We ran DFT (r2SCAN) on tetragonal CaH₇Zr₂ (space group #107) and found that its N(EF) is 0.061 per eV per atom.
We ran r²SCAN+rVV10 on orthorhombic GaMnS₅Sn₂ (space group #36) and found that its N(EF) is 0.058 per eV per atom.
When LuRh4B4-type B₄Rh₄Tm is calculated with DFT (r2SCAN), the N(EF) is 0.40 per eV per atom.
We ran DFT (r2SCAN) on orthorhombic NiPd₃Sb₂ (space group #36) and found that its N(EF) is 0.26 per eV per atom.
We ran DFT (r2SCAN) on monoclinic Ag₈Sc₂Zn (space group #12) and found that its N(EF) is 0.39 per eV per atom.
We ran DFT (r2SCAN) on ZrPd6Sn (space group P4/mmm) and found that its N(EF) is 0.21 per eV per atom.
We ran DFT (r2SCAN) on monoclinic Ag₂Mg₈Ni (space group #12) and found that its N(EF) is 0.35 per eV per atom.
We ran DFT (r2SCAN) on orthorhombic GaMg₃Pd (space group #59) and found that its N(EF) is 0.33 per eV per atom.
When Y2CoS (space group Cmcm) is calculated with DFT (r2SCAN), the N(EF) is 0.30 per eV per atom.
When orthorhombic Au₃Ba₂Si (space group #25) is calculated with DFT (r2SCAN), the N(EF) is 0.51 per eV per atom.
When rhombohedral Ca₃Pd₈Zn (space group #160) is calculated with DFT (r2SCAN), the N(EF) is 0.61 per eV per atom.
When tetragonal Ru₅Sc₄Ti (space group #123) is calculated with DFT (r2SCAN), the N(EF) is 0.63 per eV per atom.
We ran DFT (r2SCAN) on monoclinic Sr₂PtCmO₆ (space group #14) and found that its N(EF) is 0.69 per eV per atom.
When Sr2MgAg7 (space group P-4m2) is calculated with DFT (r2SCAN), the N(EF) is 0.45 per eV per atom.
We ran DFT (r2SCAN) on tetragonal CuHf₈Pd₃ (space group #123) and found that its N(EF) is 0.59 per eV per atom.
When orthorhombic HfPt₆Ti₅ (space group #65) is calculated with DFT (r2SCAN), the N(EF) is 0.57 per eV per atom.